Simulation summary

With DFT (r2SCAN), we obtain for cubic Ba2NiSnO6 [Fm-3m, #225] a cell volume V of 540.4 Å³ and a number of formula units Z of 4.